We ran HSE06 on RbAu2PSe4 (I222, no. 23) and found that its unit-cell volume is 494.7 Å³ and its number of formula units Z is 2.

We ran PBEsol on LaScPt2O8 (P-1, no. 2) and found that its volume of the unit cell (Z = 1) is 162.4 Å³ and its volume per atom is 13.53 Å³.

We ran HSE06 on Be2ZnSe3 (Cc, no. 9) and found that its conventional cell volume is 453.4 Å³ and its number of formula units Z is 4.

When GeBiSb3Se7 (P3m1, no. 156) is calculated with LDA, the conventional cell volume (Z = 1) is 301.1 Å³.